With r²SCAN, we obtain for CuIrRh2Y4 (P4/mmm) a states at the Fermi level of 0.52 per eV per atom. With r²SCAN, we obtain for Ce2Ir4LiSi3 (P-4m2) a states at the Fermi level of 0.98 per eV per atom.